First-principles data

HSE06 + SOC run on Sr3Ga2O6 (space group I4/mmm), holes finished: peak τ-scaled power factor σS²/τ at room temperature = 7.1 ×10¹⁰ W/(m K² s), peak τ-scaled power factor σS²/τ at 600 K = 25 ×10¹⁰ W/(m K² s), peak τ-scaled power factor σS²/τ at 900 K = 48 ×10¹⁰ W/(m K² s)
r2SCAN meta-GGA run on Sr2CdPuO6 (space group P2_1/c) finished: enthalpy of formation = -2.70 eV per atom